Sm3FeO6 (space group Cmc21) by HSE06 (remark: 4f levels left out) → calculated E<sub>g</sub>^dir 4.60 eV
Nb<sub>6</sub>Cu<sub>11</sub>O<sub>26</sub> (space group #2) by r²SCAN+U (remark: without scattering by spins) → κ<sub>L</sub> along a at 300 K (BTE, r2SCAN+U) 3.04 W/m-K, lattice thermal conductivity along the b axis at 300 K (BTE, r2SCAN+U) 2.61 W/m-K, c-axis lattice thermal conductivity at 300 K from the Boltzmann transport equation with r2SCAN+U 3.66 W/m-K, phonon thermal conductivity κ<sub>ph</sub> in the direction where it is highest, from the Boltzmann equation with r2SCAN+U at 300 K 3.67 W/m-K, directionally averaged isotopically pure lattice thermal conductivity κ<sub>lat</sub> at 300 K from the Boltzmann transport equation with r²SCAN+U 3.08 W/m-K
Ru<sub>3</sub>Ta<sub>2</sub>Ti (space group #123) by r2SCAN → bare intraband plasma frequency ħω_p 4.90 eV, minimum unscreened plasma energy over polarizations 4.44 eV, lowest plasmon energy ħω_pl 15.39 eV, solar absorptance of an opaque sample 42 %, visible light transmittance of a 10 nm film 17 %, bandwidth of hyperbolic dispersion 0.00 eV
Tl3HoSb2S6 (space group C2/m) by r²SCAN+rVV10 → number of electrons in occupied 6s states per Tl atom 1.9, normalized first moment of the occupied Tl 6s projected density of states about the VBM -4.50 eV, number of electrons in occupied 6p states per Tl atom 1.0, number of electrons in occupied 5d states per Ho atom 1.8, number of electrons in occupied 5s states per Sb atom 1.9, normalized first moment of the occupied Sb 5s projected density of states about the VBM -7.81 eV
Ti<sub>3</sub>HfBa<sub>4</sub>O<sub>12</sub> (space group #107), valence-band holes by r²SCAN with spin–orbit coupling → Seebeck coefficient S at T = 900 K and doping concentration 1e+18 cm⁻³ 792 μV K⁻¹, Seebeck coefficient S at T = 900 K and doping concentration 1e+19 cm⁻³ 594 μV K⁻¹, Seebeck coefficient S at T = 900 K and doping concentration 1e+20 cm⁻³ 397 μV K⁻¹, Seebeck coefficient S at T = 900 K and doping concentration 1e+21 cm⁻³ 208 μV K⁻¹
Cs2LiHfSb2 (space group Ibam) by r²SCAN+rVV10 → net magnetic moment μ 0.0 μB/atom
URb<sub>2</sub>Se<sub>3</sub> (space group #12) by r²SCAN+rVV10 → ΔE<sub>hull</sub> 0.0 meV/atom, E<sub>coh</sub> 4.20 eV atom⁻¹, volumetric mass density 5.41 g/cm³, ΔH<sub>f</sub> (incl. SOC) -1.573 eV atom⁻¹
W<sub>3</sub>Ge (space group #223) by r2SCAN → reflectance at a wavelength of 450 nm 55 %, reflectance at a wavelength of 550 nm 56 %, reflectance at a wavelength of 633 nm 52 %, reflectance at a wavelength of 650 nm 51 %
Sr<sub>3</sub>H<sub>5</sub>Br (space group #63) by r2SCAN → effective hole mass parallel to a 0.60 m0, effective hole mass along the crystallographic c axis 0.61 m0, hole mass along the b-axis 8.8 m0
ScPd6Ga (space group Cmmm) by r2SCAN → number of electrons in occupied 4p states per Ga atom 2.0, barycentre of the filled part of the Ga 4p band referenced to the Fermi energy -3.86 eV
BiCa<sub>2</sub>Sb<sub>2</sub> (space group #71), +1.2% biaxial strain in the (100) plane by HSE06 → density of states within about 0.2 eV of the Fermi energy 0.359 states/eV per atom, strain energy 1.893 meV/atom, half-trace of the in-plane stress tensor (compression negative) 0.764 GPa
Zr<sub>3</sub>S<sub>4</sub> (space group #65) by r2SCAN → reflectance at a wavelength of 450 nm 16 %, reflectance at a wavelength of 550 nm 56 %, reflectance at a wavelength of 633 nm 69 %, reflectance at a wavelength of 650 nm 71 %
Nd<sub>2</sub>O<sub>2</sub>CN<sub>2</sub> (space group #164) by HSE06 (remark: 4f levels left out) → calculated band gap E<sub>g</sub> 5.0 eV
Pt<sub>6</sub>MgGe (space group #123) by r2SCAN → calculated band gap E<sub>g</sub> 0.0 eV
TaGaCoS<sub>5</sub> (space group #156) by HSE06+D3 → volume per atom 17 Å3/atom
Ru<sub>3</sub>CoMn<sub>2</sub>Ca<sub>3</sub>As<sub>6</sub> (space group #22), on the lattice of Ca3Mn2CoRu3P6 by r2SCAN (remark: doubtful) → density of states within about 0.4 eV of the Fermi energy 0.436 states/eV per atom, spin polarisation of the electronic states near the Fermi level -17.51 %, maximum local spin moment 2.294 μB
CaMg2WN4 (space group Pmn21) by r2SCAN → ΔE<sub>hull</sub> 1 meV/atom, E<sub>coh</sub> 5.22 eV atom⁻¹, volumetric mass density 4.86 g/cm³, ΔH<sub>f</sub> (incl. SOC) -1.136 eV atom⁻¹
Mo<sub>3</sub>W<sub>2</sub>Sc (space group #123) by r2SCAN → bandwidth of hyperbolic dispersion 0.00 eV, average interband dielectric loss factor ε″ over the 800–2500 nm band 50
C<sub>8</sub>H<sub>10</sub>N<sub>4</sub>OS<sub>2</sub> (space group #4) by r²SCAN+rVV10 shifted to the HSE06 gap → calculated absorption edge offset above E<sub>g</sub> 0.52 eV, energy at which direct absorption first reaches 10 per micrometre 4.21 eV, absorption coefficient at 589 nm from direct transitions 0.00 per μm, ideal PCE at 0.5 μm absorber thickness (direct transitions only) 6.1 %
Zr3Mo on amorphous HfSiO4 by r2SCAN (remark: a learned potential made the glass) → vacuum WF of the gate electrode with the dielectric removed 3.246 eV, unrelaxed work of adhesion 2.662 J m-2
Sn<sub>2</sub>Ho<sub>2</sub>O<sub>7</sub> pyrochlore by r2SCAN (remark: 4f levels left out) → hydrostatic pressure coefficient of the energy gap 36.0 meV/GPa, calculated change in band gap per unit volumetric strain -6.89 eV, calculated derivative of the smallest direct gap with respect to ln V -6.89 eV, B 192 GPa
BaMnSi (space group P4/nmm) by r²SCAN+rVV10 → g(E<sub>F</sub>) 0.16 per eV per atom
Sr<sub>4</sub>BaN<sub>2</sub>Se<sub>2</sub> (space group #12) by PBEsol0 → calculated minimum direct energy gap 2.467 eV, VRH shear modulus G 23.11 GPa, isotropic Young's modulus in the Voigt–Reuss–Hill (VRH) scheme 59.96 GPa, Poisson's ratio (Hill) 0.297, isotropic aggregate V<sub>P</sub> 4.126 km/s, polycrystalline transverse sound velocity 2.216 km/s
amorphous Si86Ta9Sc5 oxynitride with 20% N by a learned potential → specific mass 2.978 g/cm³, number of atoms per unit volume 71.285 atoms/nm³, coordination number averaged over all cations 4.143
niobium diantimonide (20-1)/magnesium iodide (0001) by r²SCAN+rVV10 (remark: this method failed a lab check: work of separation) → work of separation (WoS) 0.231 J m-2
Mn<sub>2</sub>TlCsCl<sub>6</sub> (space group #15) by r²SCAN+U+rVV10 → MFA critical temperature T<sub>c</sub> 56 K, Weiss constant θ -59 K
Sc<sub>2</sub>Rb<sub>3</sub>Cl<sub>9</sub> (space group #167), at 300 K by r²SCAN+rVV10 → intragrain lattice thermal conductivity along a for a grain size of 100 nm 0.42 W/m-K, phonon thermal conductivity in the b direction inside one 100 nm grain 0.42 W/m-K, κ<sub>L</sub> along c in a single 100 nm grain 0.59 W/m-K
In<sub>5</sub>MgSe<sub>8</sub> (space group #216) by r²SCAN+rVV10 → calculated band gap E<sub>g</sub> 0.0 eV
Mg2Pd2Al (space group Immm) by r2SCAN → magnitude of the Pd quadrupole coupling constant 189 MHz, highest nuclear quadrupole resonance frequency of palladium 56.3 MHz, Al-site V<sub>zz</sub> 4.75 ×10²¹ V/m², EFG asymmetry parameter η at the Al site 0.62, magnitude of the Al quadrupole coupling constant 16.8 MHz, highest nuclear quadrupole resonance frequency of aluminum 4.74 MHz
BeSrF<sub>4</sub> (space group #14), ion: Mn2+, site: Sr by r²SCAN+U, scaled to measurement → Mn²⁺ emission energy (r2SCAN+U) 2.37 eV
Sc<sub>8</sub>AsSe<sub>3</sub>S<sub>4</sub> (space group #166) by r2SCAN → wavelength of the reflectance dip 480 nm, R at the reflectance dip 17 %
Ca5Al2Bi6 (space group Pbam), (010) surface, ending in half a plane of CaBi2 over Ca by r²SCAN+rVV10 → surface energy γ 0.8 J m-2